{"compound": "Co13Zn3", "space_group": "Amm2", "method": "r²SCAN + SOC", "magnetocrystalline anisotropy energy per unit volume [MJ/m³]": 0.49, "hardness parameter κ": 0.50, "BH_max limit [kJ/m³]": 490, "spin magnetisation [T]": 1.57}
{"compound": "V3Ir2Pt", "space_group": "Imma", "method": "r²SCAN + SOC", "magnetocrystalline anisotropy energy per unit volume [MJ/m³]": 1.21, "MCA energy [meV per magnetic atom]": 0.21}